Compound	Space group	Method	Result
NiAl2TeO6	#15	r2SCAN+U	size of the Al NMR quadrupolar coupling C_Q 6.23 MHz; highest ν_NQR(Al) 1.67 MHz; V_zz(Te) -32.3 ×10²¹ V/m²; η_Q(Te) 0.62
Co3AgAu2Sb6	#148	r2SCAN+rVV10	V/N 20 Å3/atom
As2TeSe2	#12	r2SCAN+rVV10	lattice thermal conductivity along the most conductive direction at 300 K (BTE, r2SCAN) 2.73 W/mK
Mg6In5Ge	#10	r²SCAN	minimum Mg–Ge interatomic distance 3.04 Å; minimum Mg–In interatomic distance 3.07 Å